First-principles data

Task: estimate the r²SCAN+rVV10 result for intermetallic MgAl2 (P4/nmm).
Answer: width of the hyperbolic range of photon energy 0.00 eV, chroma C* 1, lightness L* 96, redness a* 0.00, yellowness b* -1 and least plasma energy over polarisations 8.36 eV

Q: What does r²SCAN give for Mn3Al2B2 (Cmmm)?
A: The width of the hyperbolic range of photon energy is 0.00 eV, the chroma C* is 6, the lightness L* is 73.9, the redness a* is 3, the yellowness b* is 5 and the least plasma energy over polarisations is 2.95 eV.

Task: estimate the r²SCAN+rVV10 result for Hg5Pb (Pmmn).
Answer: width of the hyperbolic range of photon energy 0.00 eV, chroma C* 1, lightness L* 86, redness a* 0.00, yellowness b* -1 and least plasma energy over polarisations 6.02 eV

Task: estimate the r²SCAN result for PdGa3 (P42/mnm).
Answer: width of the hyperbolic range of photon energy 0.00 eV, chroma C* 4, lightness L* 83, redness a* -4, yellowness b* -2 and least plasma energy over polarisations 3.84 eV

Q: What does r²SCAN give for intermetallic HoNiCu4 (P-6m2)?
A: The width of the hyperbolic range of photon energy is 0.00 eV, the chroma C* is 1, the lightness L* is 82.2, the redness a* is -1, the yellowness b* is 0.0 and the least plasma energy over polarisations is 4.08 eV.